DFT results

[hybrid DFT (HSE06)] NbWRu6Si4 (I4/mmm, #139), -1% [001] uniaxial strain: calculated energy band gap = 0.0 eV
[DFT (LDA)] PdNi5 (P-3m1, #164), (10-10) slab, 8.8 Å thick film (remark: doubtful: it includes the strain energy of another functional's geometry): surface energy per unit area = 2.5 J/m^2
[isotropic Eliashberg theory in r2SCAN] ScZr5N4 (C2/m, #12): superconducting Tc within the isotropic approximation to Eliashberg theory = 1.8 K
[DFT (r2SCAN)] ZnSiF6 (zinc fluorosilicate) (R-3, #148): rms vibrational amplitude of zinc along a single axis at T = 0 K = 0.042 Å, rms vibrational amplitude of silicon along a single axis at T = 0 K = 0.042 Å, rms vibrational amplitude of fluorine along a single axis at T = 0 K = 0.060 Å
[DFT (r2SCAN)] LaPdAuSn2 (P4/nmm), +1.5% uniaxial strain along [110]: near-Fermi-level density of states (DOS, window half-width ≈ 0.2 eV) = 0.395 states/eV per atom, elastic strain energy = 1.046 meV atom⁻¹, uniaxial tensile stress (negative in compression) = 0.940 GPa
[PBE0] Al5N2PAs2 (R3m), at 4 GPa: calculated minimum direct energy gap = 0.605 eV
[DFT (r2SCAN)] BaSbTeO6 (P312, #149): worst-axis resistivity scaling figure of merit ρ0 × λ = 387 ×10⁻¹⁶ Ω m², spin polarization of the current = -45 %
[DFT (r2SCAN)] BaTm2O4 (Pnma, #62): u_rms(O) along a at 298 K = 0.080 Å, rms displacement u_rms of O along [010] at T = 298 K = 0.074 Å, u_rms of O along c at 298 K = 0.080 Å
[r2SCAN+U] Cs4CdNi3F12 (R-3m, #166), evaluated at temperature T = 300 K: Λ_median of heat-carrying phonons = 18 nm, median group velocity of heat-carrying phonons = 2.0 km s⁻¹, median lifetime of heat-carrying phonons = 8.9 ps
[r2SCAN+U] CaMn2ZrO6 (R3, #146): calculated energy band gap = 0.7 eV
[DFT (r2SCAN)] PrZn3 (Pnma): plasma frequency along the a axis = 3.2 eV, ħω_p,b = 3.0 eV, ħω_p,c = 3.4 eV
[hybrid DFT (HSE06)] DyBiO3 (R3c, #161): V/N = 16 Å³/atom
[DFT (r2SCAN)] Zr6CoZn2 (P-62m, #189): Zn NQCC (absolute value) = 19.1 MHz, maximum zinc nuclear quadrupole resonance (NQR) frequency = 5.72 MHz
[DFT (r2SCAN)] EuBi2O4Br (P4/mmm, #123): maximum phonon frequency = 565 1/cm, mean phonon frequency = 245 1/cm, ΘD from the first moment of the phonon DOS = 470 K, largest frequency gap in the phonon band structure = 30 1/cm, energy of zero-point lattice vibrations = 45.6 meV atom⁻¹, cv at 298 K = 0.242 J/(g K)
[DFT (r2SCAN)] Ta2Ru5Si (Pbam, #55): worst-axis resistivity scaling figure of merit ρ0 × λ = 24.4 ×10⁻¹⁶ Ω m²
[r2SCAN+rVV10 shifted to the HSE06 gap] C13H13NOS (Pc): refractive index n (λ → ∞) = 1.83, high-frequency relative permittivity = 3.33, refractive index at 589 nm = 1.88, long-wavelength birefringence = 0.341, birefringence Δn at 589 nm = 0.392, Abbe number = 21
[r2SCAN+rVV10] TaVO5(010) covered by AlB2-type YSi2(11-20): shortest interatomic distance across the interface = 1.71 Å, interfacial dipole = -2.31 eV
[DFT (r2SCAN)] BaPtP2 (P2/m): ⟨q_Bader⟩(Ba) = 1.36 e, ⟨q_Bader⟩(Pt) = -0.52 e, ⟨q_Bader⟩(P) = -0.42 e
[DFT (r2SCAN)] Cu2OI (I-42d, #122): calculated energy band gap = 0.0 eV
[DFT (r2SCAN)] RbUO2(NO3)3 (rubidium uranyl nitrate) (R-3c, #167), neutral vacancy on the N sublattice (V(N)), N-rich: ΔEf without atomic relaxation = 7.23 eV, change in total magnetization = 1 Bohr magnetons
[r2SCAN with HSE06 band edges] Mg2SeS (R-3m, #166), Li substitutional on Mg (Li(Mg)), Δμ at the growth limit of lowest defect ΔHf (remark: further charges may be stable): E_form (EF at midgap) = -0.38 eV
[DFT (r2SCAN)] MnFe3Al4 (P4/mmm): G-modulus = 71.5 GPa, tensile modulus = 181 GPa, transverse contraction ratio = 0.27, mass density = 5.26 g/cm³, B = 130 GPa, universal anisotropic index = 3.3
[r2SCAN+rVV10] half-Heusler HfCoBi: V/N = 19 Å³/atom
[TPSS] SrRu2O6 (P-31m, #162) (remark: doubtful: it includes the strain energy of another functional's geometry): enthalpy of formation = -1.4 eV atom⁻¹